DFT results

the cadmium mercury sulfide Cd2HgS3 (I4/mmm, #139) was studied in SevenNet-l3i5 (machine-learned potential), where its cell volume V (Z = 2) equals 254.1 Å³.
Within r2SCAN, AgMgGaSe3 (Cm) is found to have a unit cell volume of 304.7 Å³ and a number of formula units Z of 2.
Be3WN4 (Pmn21) was studied in r2SCAN, where its unit-cell volume (16 atoms) equals 142.4 Å³.
Within r²SCAN+rVV10, Ra4CuO5 (Immm) is found to have a conventional cell volume (Z = 2) of 402.4 Å³.
In2Ga3As2Bi3 (Imm2, #44) was studied in PBEsol, where its conventional cell volume (20 atoms) equals 604.1 Å³ and its volume per atom equals 30.21 Å³.
Within PBEsol, Rb2FrSbTe4 (I-42m, #121) is found to have a unit cell volume of 695.0 Å³, a number of atoms in the cell of 16 and a volume per atom of 43.44 Å³.
Within PBE, HfBe5 intermetallic (P6/mmm, #191) is found to have a volume of the unit cell of 60.96 Å³, a number of formula units Z of 1 and a volume per atom of 10.16 Å³.
Within LDA, NaTi3Se6 (P-3m1) is found to have a unit-cell volume (10 atoms) of 202.5 Å³.
Within PET-OMAD-S (machine-learned potential), Ca2Mg3InZn6 (I4mm) is found to have a unit cell volume of 466.4 Å³, a number of formula units Z of 2 and a volume per atom of 19.43 Å³.
Within HISS, CaLa2InN (P4/mmm) is found to have a volume of the conventional unit cell of 130.7 Å³, a number of atoms in the cell of 5 and a volume per atom of 26.14 Å³.
Within r²SCANh, the scandium selenide Sc2Se3 (Fddd, #70) is found to have a unit cell volume of 1937 Å³ and a number of atoms in the cell of 80.
Within r2SCAN, GaN4 (P-1) (remark: doubtful: two programs disagree under PBEsol) is found to have a cell volume (Z = 1) of 62.82 Å³.
Within r2SCAN, MnPt6Cu intermetallic (P4/mmm, #123) is found to have a cell volume V of 117.5 Å³ and a number of atoms in the cell of 8.
Within r²SCAN+D3(BJ), C16H6Cl2N4 (P21/c, #14) is found to have a volume of the conventional unit cell of 626.4 Å³ and a number of atoms in the cell of 56.
Within PBE, Sr2HfZrO6 (P4/mmm) is found to have a cell volume V of 143.6 Å³ and a number of formula units Z of 1.
Within r2SCAN, LaMg2Cu intermetallic (Cmcm, #63) is found to have a unit-cell volume (Z = 4) of 374.7 Å³ and a volume per atom of 23.42 Å³.
SrZn2 (I41/amd) was studied in PET-MAD-S 1.6 (machine-learned potential), where its cell volume V equals 300.0 Å³ and its number of formula units Z equals 4.
Ba4Cd4P4BrCl3 (R3m) was studied in PET-MAD-S 1.6+D3(BJ) (machine-learned potential), where its volume of the unit cell (hexagonal axes) equals 1393 Å³ and its number of formula units Z equals 3.
Within PBEsol, Zn6S5O (Pm, #6) is found to have a unit cell volume (Z = 1) of 214.0 Å³ and a volume per atom of 17.84 Å³.
Within PBEsol, SnSiO4 (P321, #150) is found to have a cell volume of 236.1 Å³ and a number of atoms in the cell of 12.
Ta5Nb3Co intermetallic (Imm2, #44) was studied in HSE06, where its conventional cell volume equals 307.1 Å³ and its number of formula units Z equals 2.
Within EAM (force field), CoPt3CuNi3 intermetallic (C2, #5) is found to have a unit cell volume (Z = 4) of 388.7 Å³ and a volume per atom of 12.15 Å³.
the sodium tantalum oxide Na5TaO5 (C2/c, #15) was studied in r2SCAN, where its cell volume equals 610.7 Å³, its number of formula units Z equals 4 and its volume per atom equals 13.88 Å³.
Within r²SCAN+rVV10, WPt2S3Se3 (Cm) is found to have a unit cell volume of 360.4 Å³ and a number of atoms in the cell of 18.
Within r2SCAN, Fe2Be17 intermetallic (R-3m, #166) is found to have a conventional cell volume (hexagonal axes) of 464.6 Å³ and a number of formula units Z of 3.
Within LDA, La3RuPt2In3 intermetallic (P-62m, #189) is found to have a conventional cell volume of 201.4 Å³ and a number of atoms in the cell of 9.
Within r2SCAN, SrPt3In3 intermetallic (P63/m, #176) is found to have a cell volume (Z = 2) of 332.9 Å³.
K2Sb2Al2O7 (P-3m1, #164) was studied in PET-OMat-S+D3(BJ) (machine-learned potential), where its unit cell volume (13 atoms) equals 225.1 Å³.
Within r2SCAN, YScGeH (I4/mmm) is found to have a cell volume V of 280.5 Å³ and a number of formula units Z of 4.
Within PBE+U, the silver manganese iron oxide Ag6MnFe2O6 (C2/c, #15) is found to have a cell volume V (60 atoms) of 852.6 Å³.
the barium hafnium nitride BaHfN2 (P4/nmm, #129) was studied in r2SCAN, where its unit cell volume equals 142.7 Å³ and its number of atoms in the cell equals 8.
Within r²SCAN+rVV10, SnGeN2 (I-42d, #122) is found to have a unit cell volume of 228.0 Å³ and a number of formula units Z of 4.